Simulation summary

Within G0W0 from r2SCAN (with r2SCAN's spin-orbit coupling added), ordered Hg0.6Zn0.4BeTe2 (I-42d, No. 122) is found to have a computed spin-orbit-corrected G0W0 minimum direct gap of 2.09 eV and a computed G0W0+SOC direct–fundamental gap difference of 0.00 eV.
Sr3InP3 (Pnma, No. 62) was studied in G0W0 from r2SCAN (with r2SCAN's spin-orbit coupling added), where its computed spin-orbit-corrected G0W0 minimum direct gap equals 1.73 eV and its computed G0W0+SOC direct–fundamental gap difference equals 0.00 eV.
Sc2SeS2 (Immm, No. 71) was studied in G0W0 from r2SCAN (with r2SCAN's spin-orbit coupling added), where its computed spin-orbit-corrected G0W0 minimum direct gap equals 3.03 eV and its computed G0W0+SOC direct–fundamental gap difference equals 0.49 eV.
spinel Y2MgTe4 was studied in G0W0 from r2SCAN (with r2SCAN's spin-orbit coupling added), where its computed spin-orbit-corrected G0W0 minimum direct gap equals 1.67 eV and its computed G0W0+SOC direct–fundamental gap difference equals 0.00 eV.